* PtSe<sub>2</sub>O<sub>8</sub> (No. 12): r2SCAN+rVV10 ρ<sub>calc</sub> 4.922 g/cm^3, average nearest-neighbor distance 1.698 Å, unit-cell edge length a 12.68 Å, b 5.392 Å, cell parameter along the c axis 4.747 Å, conventional unit cell angle β 90.89 °
* VPtSe₃Te (C2/m): SOGGA (remark: doubtful: it includes the strain energy of another functional's geometry) formation energy from the elements -0.38 eV per atom
* BaRh<sub>2</sub>GaAs (No. 107), +1% biaxial strain in the (100) plane: DFT-PBEsol frequency of the lowest Γ-point optical mode (negative values denote imaginary frequencies) 91.57 cm⁻¹
* kozyrevskite (Cu<sub>4</sub>O(AsO<sub>4</sub>)<sub>2</sub>): r2SCAN+U maximum local spin magnetic moment μ<sub>spin</sub> within a sphere 0.73 Bohr magnetons, energy of the most stable non-altermagnetic spin configuration with respect to the most stable altermagnetic one -1.3 meV per magnetic atom
* BaPt2CuGa4 (R-3m): DFT-r2SCAN volume-normalised absorption cross-section of a small spherical particle in water over 400–700 nm 25 μm²/μm³, volume-normalised absorption cross-section of a small spherical particle in water over 700–1350 nm 4.6 μm²/μm³
* PuSbO5 (C2/c): DFT-HSE06 calculated smallest valence-to-conduction band separation at the same k-point 3.22 eV
* PbHfF<sub>6</sub> (No. 67): DFT-HSE06 calculated VBM–CBM gap 6.64 eV
* Cs<sub>2</sub>Pm<sub>2</sub>ZrS<sub>6</sub> (No. 12): r2SCAN+rVV10 shifted to the HSE06 gap (remark: 4f levels left out) direct-transition absorption onset at α = 1 × 10⁴ cm⁻¹ 3.36 eV, calculated absorption threshold measured from the band-gap energy 0.54 eV, direct-transition absorption onset at α = 10 × 10⁴ cm⁻¹ 3.53 eV, linear absorption coefficient (direct transitions, 589 nm) 0.00 per μm, ideal solar cell efficiency for a 0.5 μm thick absorber with direct absorption only 1.8 %
* bilayer LiPH<sub>2</sub>O<sub>2</sub>: r2SCAN+rVV10 reversible work of separation per unit interface area 0.158 J/m^2, in-plane interlayer spring constant per unit area (k<sub>∥</sub>) 25.9 GPa/nm, interlayer gap d<sub>gap</sub> (nucleus to nucleus) 0.871 Å
* C<sub>16</sub>H<sub>16</sub>O<sub>2</sub>S (No. 2): r2SCAN+rVV10 effective mass of holes at an angle of 11° to [10−1] 11 m_e, hole eff. mass (20° from a) 20 m_e
* V<sub>3</sub>Mo<sub>2</sub>Mn (No. 65): DFT-r2SCAN maximum local spin magnetic moment μ<sub>spin</sub> within a sphere 2.63 Bohr magnetons
* Sr<sub>2</sub>CrTaO<sub>6</sub> (No. 87): r2SCAN+U distance to the convex hull 0.0 meV/atom, ρ<sub>calc</sub> 6.82 g/cm^3, ΔE<sub>f</sub> with SOC -3.209 eV per atom
* NbCoSi (No. 216): DFT-PBEsol cell volume per atom 14.4 A^3/atom
* NaTl<sub>3</sub>U<sub>2</sub>S<sub>6</sub> (No. 12): r2SCAN+rVV10 volume magnetization μ<sub>0M</sub> 0.15 T, spin polarization at the Fermi level 100 %
* Sr<sub>2</sub>Hf<sub>3</sub>O<sub>8</sub> (No. 12), Sr-on-Hf antisite defect (Sr<sub>Hf</sub>), site 4h at 0 0.26 0.5: r2SCAN with HSE06 band edges spectral width of the emission at T = 300 K (e⁻ capture, initial q = -1) 0.68 eV
* HfTaGa<sub>6</sub> (No. 123): DFT-r2SCAN zz component of the Hf electric-field-gradient tensor in its principal axis system -2.67 ×10²¹ V/m², η<sub>Q</sub>(Hf) 0.00, Hf quadrupolar coupling constant C<sub>Q</sub> (absolute value) 217 MHz, highest Hf NQR frequency 46.6 MHz, zz component of the Ta electric-field-gradient tensor in its principal axis system -16.2 ×10²¹ V/m², η<sub>Q</sub>(Ta) 0.00